First-principles data

## Pr2Zn17 (R-3m)
r2SCAN results
absorptive part of the interband relative permittivity at 0.5 eV: 77
absorptive part of the interband relative permittivity at 0.75 eV: 57
absorptive part of the interband relative permittivity at 1 eV: 44
absorptive part of the interband relative permittivity at 1.25 eV: 33
absorptive part of the interband relative permittivity at 1.5 eV: 31
absorptive part of the interband relative permittivity at 2 eV: 30

## Ni3Bi2Se2 (R-3m)
r2SCAN results
absorptive part of the interband relative permittivity at 0.5 eV: 16
absorptive part of the interband relative permittivity at 0.75 eV: 27
absorptive part of the interband relative permittivity at 1 eV: 29
absorptive part of the interband relative permittivity at 1.25 eV: 25
absorptive part of the interband relative permittivity at 1.5 eV: 24
absorptive part of the interband relative permittivity at 2 eV: 26

## ZrVGe (#129)
r2SCAN results
absorptive part of the interband relative permittivity at 3 eV: 13
absorptive part of the interband relative permittivity at 5 eV: 9.0

## SrPd4Si4 (#87)
r2SCAN results
absorptive part of the interband relative permittivity at 3 eV: 18
absorptive part of the interband relative permittivity at 5 eV: 6.7

## TiVMo6 (P4/mmm)
r2SCAN results
absorptive part of the interband relative permittivity at 3 eV: 22
absorptive part of the interband relative permittivity at 5 eV: 17

## AgAl (#59)
r2SCAN results
absorptive part of the interband relative permittivity at 0.5 eV: 41
absorptive part of the interband relative permittivity at 0.75 eV: 37
absorptive part of the interband relative permittivity at 1 eV: 51
absorptive part of the interband relative permittivity at 1.25 eV: 56
absorptive part of the interband relative permittivity at 1.5 eV: 47
absorptive part of the interband relative permittivity at 2 eV: 31

## YRh3Si7 (#167)
r2SCAN results
absorptive part of the interband relative permittivity at 0.5 eV: 8.9
absorptive part of the interband relative permittivity at 0.75 eV: 9.0
absorptive part of the interband relative permittivity at 1 eV: 15
absorptive part of the interband relative permittivity at 1.25 eV: 21
absorptive part of the interband relative permittivity at 1.5 eV: 22
absorptive part of the interband relative permittivity at 2 eV: 18

## Ir4Zn3Ga (I4/mmm)
r2SCAN results
absorptive part of the interband relative permittivity at 3 eV: 12
absorptive part of the interband relative permittivity at 5 eV: 5.6

## Ti2NbV2B6 (#65)
r2SCAN results
absorptive part of the interband relative permittivity at 3 eV: 18
absorptive part of the interband relative permittivity at 5 eV: 10

## Ba3Pd2Sn7 (#65)
r2SCAN results
absorptive part of the interband relative permittivity at 0.5 eV: 60
absorptive part of the interband relative permittivity at 0.75 eV: 37
absorptive part of the interband relative permittivity at 1 eV: 34
absorptive part of the interband relative permittivity at 1.25 eV: 26
absorptive part of the interband relative permittivity at 1.5 eV: 19
absorptive part of the interband relative permittivity at 2 eV: 15

## SrRhAl5 (#123)
r2SCAN results
absorptive part of the interband relative permittivity at 3 eV: 12
absorptive part of the interband relative permittivity at 5 eV: 8.1

## AgIn3Sn2Se8 (#160)
r2SCAN+rVV10 results
absorptive part of the interband relative permittivity at 0.5 eV: 5.8
absorptive part of the interband relative permittivity at 0.75 eV: 6.2
absorptive part of the interband relative permittivity at 1 eV: 0.98
absorptive part of the interband relative permittivity at 1.25 eV: 1.7
absorptive part of the interband relative permittivity at 1.5 eV: 3.5
absorptive part of the interband relative permittivity at 2 eV: 3.7

## Tl2AgAuTe2 (P-6m2)
r2SCAN+rVV10 results
absorptive part of the interband relative permittivity at 0.5 eV: 7.8
absorptive part of the interband relative permittivity at 0.75 eV: 5.8
absorptive part of the interband relative permittivity at 1 eV: 4.9
absorptive part of the interband relative permittivity at 1.25 eV: 4.6
absorptive part of the interband relative permittivity at 1.5 eV: 4.6
absorptive part of the interband relative permittivity at 2 eV: 9.1

## LiPd2In (#139)
r2SCAN results
absorptive part of the interband relative permittivity at 0.5 eV: 27
absorptive part of the interband relative permittivity at 0.75 eV: 33
absorptive part of the interband relative permittivity at 1 eV: 23
absorptive part of the interband relative permittivity at 1.25 eV: 17
absorptive part of the interband relative permittivity at 1.5 eV: 13
absorptive part of the interband relative permittivity at 2 eV: 9.8

## Ti4Rh3Pd2 (#12)
r2SCAN results
absorptive part of the interband relative permittivity at 3 eV: 24
absorptive part of the interband relative permittivity at 5 eV: 11

## Mg2Ir3Zn3 (#38)
r2SCAN results
absorptive part of the interband relative permittivity at 0.5 eV: 52
absorptive part of the interband relative permittivity at 0.75 eV: 59
absorptive part of the interband relative permittivity at 1 eV: 44
absorptive part of the interband relative permittivity at 1.25 eV: 32
absorptive part of the interband relative permittivity at 1.5 eV: 24
absorptive part of the interband relative permittivity at 2 eV: 14

## Y4AuS2 (#63)
r2SCAN results
absorptive part of the interband relative permittivity at 0.5 eV: 51
absorptive part of the interband relative permittivity at 0.75 eV: 30
absorptive part of the interband relative permittivity at 1 eV: 25
absorptive part of the interband relative permittivity at 1.25 eV: 20
absorptive part of the interband relative permittivity at 1.5 eV: 14
absorptive part of the interband relative permittivity at 2 eV: 7.5

## Y5Pd2Te (#140)
r2SCAN results
absorptive part of the interband relative permittivity at 0.5 eV: 69
absorptive part of the interband relative permittivity at 0.75 eV: 46
absorptive part of the interband relative permittivity at 1 eV: 33
absorptive part of the interband relative permittivity at 1.25 eV: 26
absorptive part of the interband relative permittivity at 1.5 eV: 23
absorptive part of the interband relative permittivity at 2 eV: 12

## HfSnBi (#129)
r2SCAN+rVV10 results
absorptive part of the interband relative permittivity at 3 eV: 21
absorptive part of the interband relative permittivity at 5 eV: 11

## ordered Ta2.5Nb2.5Ir (#12)
r2SCAN results
absorptive part of the interband relative permittivity at 3 eV: 17
absorptive part of the interband relative permittivity at 5 eV: 16

## Ba2Au6GeSb (#12)
r2SCAN results
absorptive part of the interband relative permittivity at 0.5 eV: 79
absorptive part of the interband relative permittivity at 0.75 eV: 48
absorptive part of the interband relative permittivity at 1 eV: 28
absorptive part of the interband relative permittivity at 1.25 eV: 25
absorptive part of the interband relative permittivity at 1.5 eV: 21
absorptive part of the interband relative permittivity at 2 eV: 12

## YSc4 (I4/mmm)
r2SCAN results
absorptive part of the interband relative permittivity at 3 eV: 9.5
absorptive part of the interband relative permittivity at 5 eV: 3.4

## Pu2BrF4 (#166)
r2SCAN+U results
absorptive part of the interband relative permittivity at 3 eV: 0.87
absorptive part of the interband relative permittivity at 5 eV: 0.93

## Chevrel phase ErMo6S8
r2SCAN results
absorptive part of the interband relative permittivity at 3 eV: 14
absorptive part of the interband relative permittivity at 5 eV: 12

## Y2CoB10 (#55)
r2SCAN results
absorptive part of the interband relative permittivity at 0.5 eV: 13
absorptive part of the interband relative permittivity at 0.75 eV: 13
absorptive part of the interband relative permittivity at 1 eV: 14
absorptive part of the interband relative permittivity at 1.25 eV: 9.5
absorptive part of the interband relative permittivity at 1.5 eV: 9.0
absorptive part of the interband relative permittivity at 2 eV: 11

## YbCuSb2 (#129)
r2SCAN results
absorptive part of the interband relative permittivity at 0.5 eV: 64
absorptive part of the interband relative permittivity at 0.75 eV: 78
absorptive part of the interband relative permittivity at 1 eV: 34
absorptive part of the interband relative permittivity at 1.25 eV: 21
absorptive part of the interband relative permittivity at 1.5 eV: 12
absorptive part of the interband relative permittivity at 2 eV: 6.1

## Nb2VIr (#40)
r2SCAN results
absorptive part of the interband relative permittivity at 0.5 eV: 82
absorptive part of the interband relative permittivity at 0.75 eV: 84
absorptive part of the interband relative permittivity at 1 eV: 60
absorptive part of the interband relative permittivity at 1.25 eV: 45
absorptive part of the interband relative permittivity at 1.5 eV: 48
absorptive part of the interband relative permittivity at 2 eV: 39

## Sr2Sc2Bi2S (#139)
r2SCAN+rVV10 results
absorptive part of the interband relative permittivity at 0.5 eV: 25
absorptive part of the interband relative permittivity at 0.75 eV: 10
absorptive part of the interband relative permittivity at 1 eV: 6.5
absorptive part of the interband relative permittivity at 1.25 eV: 4.0
absorptive part of the interband relative permittivity at 1.5 eV: 4.4
absorptive part of the interband relative permittivity at 2 eV: 9.2

## La2Ni2Si (#71)
r2SCAN results
absorptive part of the interband relative permittivity at 3 eV: 14
absorptive part of the interband relative permittivity at 5 eV: 7.4

## NiRh2In3 (P-3m1)
r2SCAN results
absorptive part of the interband relative permittivity at 3 eV: 8.8
absorptive part of the interband relative permittivity at 5 eV: 9.1

## RuPt (#166)
r2SCAN results
absorptive part of the interband relative permittivity at 3 eV: 18
absorptive part of the interband relative permittivity at 5 eV: 5.2

## Ca3Ag2Au2 (#65)
r2SCAN results
absorptive part of the interband relative permittivity at 0.5 eV: 57
absorptive part of the interband relative permittivity at 0.75 eV: 28
absorptive part of the interband relative permittivity at 1 eV: 26
absorptive part of the interband relative permittivity at 1.25 eV: 16
absorptive part of the interband relative permittivity at 1.5 eV: 11
absorptive part of the interband relative permittivity at 2 eV: 6.5